DFT results

[HSE06] orthorhombic Sr₂PtAs₃ [No. 69]: calculated band gap with spin-orbit coupling = 0.00 eV
[r²SCAN] WMoNi2 [Pm]: calculated band gap with spin-orbit coupling = 0.00 eV
[HSE06] monoclinic Hf₂TiNiPd₃As₄ [No. 6]: calculated band gap with spin-orbit coupling = 0.00 eV
[r²SCAN] cubic TiIrPtZn [No. 216]: calculated band gap with spin-orbit coupling = 0.00 eV
[r²SCAN] Ba4HfTi3O12 [I4mm]: calculated band gap with spin-orbit coupling = 2.50 eV
[HSE06] Sr4ZrTi3O12 [P4/mmm]: calculated band gap with spin-orbit coupling = 3.30 eV
[HSE06] CuIn₀.₁Al₀.₉Te₂ [No. 122], random substitutional alloy: calculated band gap with spin-orbit coupling = 1.87 eV, calculated gap bowing = 1.34 eV
[r²SCAN] PdCuAu4 [C2/m]: calculated band gap with spin-orbit coupling = 0.00 eV
[r²SCAN] tetragonal PdPt₂Zn [No. 123]: calculated band gap with spin-orbit coupling = 0.00 eV
[HSE06] hexagonal SrAuAs [No. 194]: calculated band gap with spin-orbit coupling = 0.00 eV
[r²SCAN] trigonal ScPaMoO₆ [No. 163]: calculated band gap with spin-orbit coupling = 0.00 eV
[r²SCAN] cubic RhIrCuGe [No. 216]: calculated band gap with spin-orbit coupling = 0.00 eV